C12H12N2O2 (space group P21/c) by r2SCAN+rVV10 → CBM effective mass 1.70 m_0
ordered TlMg0.5Cd0.5Br3 (space group R-3) by r2SCAN+rVV10 → CBM effective mass 0.51 m_0
AuPbTl2Br6 (space group P-1) by r2SCAN+rVV10 → CBM effective mass 1.30 m_0
MnCoF6 (space group R-3) by r2SCAN (remark: not the ground state) → CBM effective mass 3.52 m_0
K2H2Te (space group C2/c) by mBJ (remark: doubtful) → CBM effective mass 0.67 m_0
YAlS3 (space group R-3) by r2SCAN → CBM effective mass 0.94 m_0
double perovskite CuBiCs2Cl6 by r2SCAN+rVV10 → CBM effective mass 0.40 m_0
Sr2HfVO6 (space group C2/m) by r2SCAN+U → CBM effective mass 1.20 m_0
PaBiSi2O8 (space group I-4m2) by r2SCAN → CBM effective mass 21.00 m_0
ErCe2K3S6 (space group C2/m) by r2SCAN+rVV10 → CBM effective mass 1.50 m_0
Zn2Be2NaP3 (space group R-3m), R-3m site ordering, fraction of unlike pairs = 100% by r2SCAN → CBM effective mass 0.43 m_0
V2CeBa3O9 (space group C2) by r2SCAN+U → CBM effective mass 11.00 m_0
ScGaIn4N6 (space group Pmm2) by rSCAN → CBM effective mass 0.15 m_0
UBi2NaS6 (space group R3) by r2SCAN+rVV10 → CBM effective mass 7.50 m_0
CdSr2O2ClBr (space group I4mm) by r2SCAN → CBM effective mass 0.33 m_0
In2BaP2 (space group P2_1/m) by r2SCAN+rVV10 → CBM effective mass 0.28 m_0
MgAu2Sr2O2Se2 (space group I4/mmm) by AK13 → CBM effective mass 0.31 m_0
C6H18BGaO (space group P21/c), at 2 GPa by optB88-vdW → CBM effective mass 0.97 m_0
SnAs2O7 (space group P6_3/m) by PBEsol → CBM effective mass 0.45 m_0
Bi2Ni4ZrHf2Sb2 (space group I-42m) by r2SCAN → CBM effective mass 0.77 m_0
Nb3CuBa4O12 (space group Im-3m) by r2SCAN → CBM effective mass 2.80 m_0
SrGeF (space group R-3m), under +2.25% shear between [1-100] and [11-20] by MGGAC → CBM effective mass 0.32 m_0
IrMgKCl6 (space group P-31c) by r2SCAN+rVV10 → CBM effective mass 14.00 m_0
ordered Rb0.5Li0.5OsO4 (space group C2/m) by r2SCAN → CBM effective mass 5.30 m_0
RaPdO2 (space group Cmcm) by r2SCAN → CBM effective mass 1.20 m_0
alpha-molybdenum(IV) telluride, (11-20) biaxial strain, ε = -0.75% by rVV10 (remark: doubtful) → CBM effective mass 0.53 m_0
CaPbCl4 (space group C2/m) by rev-vdW-DF2 → CBM effective mass 0.93 m_0
LiNpSnCl6 (space group P-31c) by r2SCAN+rVV10 → CBM effective mass 41.00 m_0
isokite (CaMgPO4F) by r2SCAN → CBM effective mass 0.52 m_0
AlGeTe3 (space group P-31m), two-dimensional crystal, 1 monolayer by r2SCAN+D3(BJ) → CBM effective mass 0.26 m_0
Si2O5H2 (space group C2) by r2SCAN+rVV10 → CBM effective mass 0.54 m_0
SnRhAgS4 (space group Imma) by r2SCAN → CBM effective mass 0.34 m_0